Simulation summary

TiRuIrIn (F-43m) was studied in r2SCAN, where its Re εr at 633 nm wavelength equals 14 and its imaginary part of the dielectric constant at a wavelength of 633 nm equals 31.

Within r2SCAN+rVV10, a MgZnSe2(110) slab (Pmc21) (MgZnSe2 termination above MgZnSe2, from the bulk band edges) is found to have a surface EA of 3.78 eV.

Within r2SCAN, AgAu5Al2 (Immm) is found to have a stiffness coefficient c11 of 114 GPa, a stiffness coefficient c12 of 118 GPa, a stiffness coefficient c13 of 94.4 GPa, a stiffness coefficient c22 of 190 GPa, a stiffness coefficient c23 of 142 GPa and a stiffness coefficient c33 of 167 GPa.

Within BEEF-vdW, ZrTi5Sn2 (Pmm2) is found to have a density of states within about 0.4 eV of the Fermi energy of 1.152 states/eV per atom and an enthalpy of mixing ΔH_mix from the Pmmn end members Ti3Sn and Zr3Sn of 26.78 meV atom⁻¹.

CrV2S6 (P2/c) (at 300 K) was studied in r2SCAN+rVV10, where its κph ∥ a equals 3.5 W/m·K, its lattice thermal conductivity κl in the b direction equals 7.4 W/m·K and its κph ∥ c equals 3.9 W/m·K.

olivine-type lithium cobalt arsenate was studied in r2SCAN+U, where its formation energy equals -1.71 eV atom⁻¹.

CsRbO (R-3m) was studied in G0W0@HSE06, where its minimum direct energy gap Eg from HSE06-based G₀W₀ equals 2.93 eV and its smallest vertical gap relative to the band gap Eg, both from HSE06-based G₀W₀ equals 0.38 eV.

Within AM05, OsAlCl6 (R-3m) (on the lattice of OsTlCl6) is found to have a magnetic moment per atom of 0.12 μB/atom.

a Heusler Pd2HfIn(100) slab (HfIn termination above 2 Pd) was studied in r2SCAN, where its work function Φ equals 4.03 eV.

The (001) surface of Sr5Zr3F22 (P21212) (ending in Sr over Sr and 2 F, from the bulk band edges) was studied in r2SCAN, where its surface EA equals 1.89 eV.

Within r2SCAN+rVV10, C8H16CdCl4N6 (P-1) is found to have a dNN(N–H) of 1.03 angstrom, a dNN(C–H) of 1.09 angstrom, a closest N–N contact distance of 1.30 angstrom, a dNN(C–N) of 1.32 angstrom, a dNN(H–Cl) of 2.19 angstrom and a dNN(Cd–Cl) of 2.54 angstrom.

Within r2SCAN+U, Na2Mn3O7 (P-1) (remark: the magnetic order is undecided) is found to have a magnetic moment per atom of 0.75 μB/atom.